Calculated properties

At the r2SCAN+U+rVV10 level, CsVBr₃ (P6₃/mmc) (300 K) shows a κL of 1.0 W/m-K, an isotopically pure κph of 1.0 W/m-K, a lattice thermal conductivity κL for 100 nm grains of 0.94 W/m-K, a phonon thermal diffusivity of 0.81 mm²/s, a ρc_v of 1.29 MJ/(m³ K) and an anharmonic phonon linewidth as a percentage of phonon frequency (weighted by heat capacity) of 3.2.

According to r²SCAN, double perovskite Sr₂CaTeO₆ (300 K) has a κL,a of 2.6 W/m-K, a lattice contribution to the b-axis thermal conductivity of 2.5 W/m-K and a κL along c of 2.8 W/m-K.

At the r2SCAN+rVV10 level, MoTeS (R3m) (300 K) shows a κL,a of 42 W/m-K, a lattice contribution to the b-axis thermal conductivity of 42 W/m-K and a κL along c of 3.0 W/m-K.

At the r2SCAN+U level, Mg5VO6 (C2/m) (at 600 K) shows a κL of 14 W/m-K, an isotopically pure κph of 14 W/m-K, a lattice thermal conductivity κL for 100 nm grains of 9.6 W/m-K, a phonon thermal diffusivity of 3.4 mm²/s, a ρc_v of 4.05 MJ/(m³ K) and an anharmonic phonon linewidth as a percentage of phonon frequency (weighted by heat capacity) of 1.9.

At the r²SCAN level, GdNiSb (F-43m) (at 600 K) shows a κL of 3.2 W/m-K, an isotopically pure κph of 3.2 W/m-K, a lattice thermal conductivity κL for 100 nm grains of 2.7 W/m-K, a phonon thermal diffusivity of 1.7 mm²/s, a ρc_v of 1.90 MJ/(m³ K) and an anharmonic phonon linewidth as a percentage of phonon frequency (weighted by heat capacity) of 2.9.

According to r²SCAN, Gd2GeB2O8 (Pbcn) (at 300 K) has a κL of 5.9 W/m-K, an isotopically pure κph of 6.0 W/m-K, a lattice thermal conductivity κL for 100 nm grains of 3.7 W/m-K, a phonon thermal diffusivity of 2.4 mm²/s, a ρc_v of 2.49 MJ/(m³ K) and an anharmonic phonon linewidth as a percentage of phonon frequency (weighted by heat capacity) of 1.1.

According to r²SCAN, Gd2O2Te (I4/mmm) (at 600 K) has a κL of 2.5 W/m-K, an isotopically pure κph of 2.5 W/m-K, a lattice thermal conductivity κL for 100 nm grains of 2.2 W/m-K, a phonon thermal diffusivity of 1.2 mm²/s, a ρc_v of 2.01 MJ/(m³ K) and an anharmonic phonon linewidth as a percentage of phonon frequency (weighted by heat capacity) of 4.7.

At the r2SCAN+U level, orthoferrite TbFeO₃ (300 K) shows a κL of 5.7 W/m-K, an isotopically pure κph of 5.8 W/m-K, a lattice thermal conductivity κL for 100 nm grains of 3.7 W/m-K, a phonon thermal diffusivity of 2.0 mm²/s, a ρc_v of 2.91 MJ/(m³ K) and an anharmonic phonon linewidth as a percentage of phonon frequency (weighted by heat capacity) of 2.4.

According to r²SCAN, Ca₆GeO₈ (Fm3̄m) (300 K) has a κL of 8.7 W/m-K, an isotopically pure κph of 8.8 W/m-K, a lattice thermal conductivity κL for 100 nm grains of 5.3 W/m-K, a phonon thermal diffusivity of 3.6 mm²/s, a ρc_v of 2.43 MJ/(m³ K) and an anharmonic phonon linewidth as a percentage of phonon frequency (weighted by heat capacity) of 1.9.

At the r2SCAN+U level, MnSeO4 (Cmcm) (at 600 K) shows a κL,a of 2.9 W/m-K, a lattice contribution to the b-axis thermal conductivity of 1.9 W/m-K and a κL along c of 2.2 W/m-K.

At the r2SCAN+rVV10 level, AgHg2InTe4 (I-42m) (at 300 K) shows a κL of 0.64 W/m-K, an isotopically pure κph of 0.64 W/m-K, a lattice thermal conductivity κL for 100 nm grains of 0.49 W/m-K, a phonon thermal diffusivity of 0.54 mm²/s, a ρc_v of 1.19 MJ/(m³ K) and an anharmonic phonon linewidth as a percentage of phonon frequency (weighted by heat capacity) of 5.7.

According to r²SCAN, Zn₂GeSe₄ (I4̄2m) (600 K) has a κL of 3.2 W/m-K, an isotopically pure κph of 3.2 W/m-K, a lattice thermal conductivity κL for 100 nm grains of 2.1 W/m-K, a phonon thermal diffusivity of 1.9 mm²/s, a ρc_v of 1.66 MJ/(m³ K) and an anharmonic phonon linewidth as a percentage of phonon frequency (weighted by heat capacity) of 2.4.

According to r²SCAN, Ir2Al9 (P21/c) (at 300 K) (remark: metallic, and in good metals electrons carry most of the heat; the lattice part leaves out scattering by electrons, so may be too high) has a κL,a of 2.3 W/m-K, a lattice contribution to the b-axis thermal conductivity of 2.0 W/m-K and a κL along c of 2.2 W/m-K.

At the r2SCAN+rVV10 level, orthorhombic calcium chloride (Pnnm) (300 K) shows a κL,a of 2.2 W/m-K, a lattice contribution to the b-axis thermal conductivity of 2.6 W/m-K and a κL along c of 2.8 W/m-K. Experiment gives it a thermal conductivity of 0.04 W/(cm K).

At the r²SCAN level, magnesite (magnesium carbonate) (600 K) shows a κL,a of 8.2 W/m-K, a lattice contribution to the b-axis thermal conductivity of 8.2 W/m-K and a κL along c of 8.0 W/m-K.

According to r²SCAN, SrNiOS (P4/nmm) (300 K) has a κL,a of 7.2 W/m-K, a lattice contribution to the b-axis thermal conductivity of 7.2 W/m-K and a κL along c of 2.4 W/m-K.

According to r²SCAN, YNb₃S₆ (P6₃/mcm) (300 K) has a κL,a of 15 W/m-K, a lattice contribution to the b-axis thermal conductivity of 15 W/m-K and a κL along c of 6.3 W/m-K.

At the r²SCAN level, La₃LuBeS₇ (P6₃) (600 K) shows a κL,a of 0.86 W/m-K, a lattice contribution to the b-axis thermal conductivity of 0.86 W/m-K and a κL along c of 1.4 W/m-K.

According to r²SCAN, K2Zr(IO3)6 (R-3) (at 600 K) has a κL of 0.92 W/m-K, an isotopically pure κph of 0.92 W/m-K, a lattice thermal conductivity κL for 100 nm grains of 0.88 W/m-K, a phonon thermal diffusivity of 0.39 mm²/s, a ρc_v of 2.38 MJ/(m³ K) and an anharmonic phonon linewidth as a percentage of phonon frequency (weighted by heat capacity) of 7.3.

At the r²SCAN level, bismuth metasilicate (Cmc2₁) (300 K) shows a κL of 2.0 W/m-K, an isotopically pure κph of 2.0 W/m-K, a lattice thermal conductivity κL for 100 nm grains of 1.8 W/m-K, a phonon thermal diffusivity of 0.88 mm²/s, a ρc_v of 2.24 MJ/(m³ K) and an anharmonic phonon linewidth as a percentage of phonon frequency (weighted by heat capacity) of 4.2.

At the r²SCAN level, In2IrO6 (Pnnm) (at 300 K) shows a κL of 6.0 W/m-K, an isotopically pure κph of 6.0 W/m-K, a lattice thermal conductivity κL for 100 nm grains of 3.7 W/m-K, a phonon thermal diffusivity of 2.5 mm²/s, a ρc_v of 2.40 MJ/(m³ K) and an anharmonic phonon linewidth as a percentage of phonon frequency (weighted by heat capacity) of 2.3.

At the r²SCAN level, Ag2GaAlO4 (P-3m1) (at 600 K) shows a κL,a of 12 W/m-K, a lattice contribution to the b-axis thermal conductivity of 12 W/m-K and a κL along c of 11 W/m-K.

According to r²SCAN, Ba3Mg2Cu2P4 (P-3m1) (at 600 K) has a κL of 1.3 W/m-K, an isotopically pure κph of 1.3 W/m-K, a lattice thermal conductivity κL for 100 nm grains of 1.1 W/m-K, a phonon thermal diffusivity of 0.79 mm²/s, a ρc_v of 1.69 MJ/(m³ K) and an anharmonic phonon linewidth as a percentage of phonon frequency (weighted by heat capacity) of 5.6.

At the r2SCAN+U level, MnVO(PO4) (P-1) (at 300 K) shows a κL of 7.2 W/m-K, an isotopically pure κph of 7.2 W/m-K, a lattice thermal conductivity κL for 100 nm grains of 4.8 W/m-K, a phonon thermal diffusivity of 2.9 mm²/s, a ρc_v of 2.46 MJ/(m³ K) and an anharmonic phonon linewidth as a percentage of phonon frequency (weighted by heat capacity) of 1.4.

At the r²SCAN level, bismuth scandate (R3̄) (300 K) shows a κL,a of 2.7 W/m-K, a lattice contribution to the b-axis thermal conductivity of 2.7 W/m-K and a κL along c of 2.2 W/m-K.

At the r²SCAN level, OsSbSe (P2₁/c) (600 K) shows a κL,a of 10 W/m-K, a lattice contribution to the b-axis thermal conductivity of 9.3 W/m-K and a κL along c of 10 W/m-K.

According to r²SCAN, RhSbS (Pca2₁) (600 K) has a κL of 8.9 W/m-K, an isotopically pure κph of 9.0 W/m-K, a lattice thermal conductivity κL for 100 nm grains of 5.3 W/m-K, a phonon thermal diffusivity of 4.1 mm²/s, a ρc_v of 2.17 MJ/(m³ K) and an anharmonic phonon linewidth as a percentage of phonon frequency (weighted by heat capacity) of 0.76.

According to r²SCAN, Sm₃BeCrS₇ (P6₃) (300 K) has a κL,a of 1.8 W/m-K, a lattice contribution to the b-axis thermal conductivity of 1.8 W/m-K and a κL along c of 3.9 W/m-K.

At the r²SCAN level, Ba₂HfO₄ (I4/mmm) (300 K) shows a κL of 4.5 W/m-K, an isotopically pure κph of 4.6 W/m-K, a lattice thermal conductivity κL for 100 nm grains of 3.2 W/m-K, a phonon thermal diffusivity of 2.1 mm²/s, a ρc_v of 2.13 MJ/(m³ K) and an anharmonic phonon linewidth as a percentage of phonon frequency (weighted by heat capacity) of 3.0.

According to r²SCAN, Mn3TiS6 (R3) (at 600 K) (remark: metallic, and in good metals electrons carry most of the heat; the lattice part leaves out scattering by electrons, so may be too high) has a κL of 1.7 W/m-K, an isotopically pure κph of 1.7 W/m-K, a lattice thermal conductivity κL for 100 nm grains of 1.5 W/m-K, a phonon thermal diffusivity of 0.76 mm²/s, a ρc_v of 2.21 MJ/(m³ K) and an anharmonic phonon linewidth as a percentage of phonon frequency (weighted by heat capacity) of 6.6.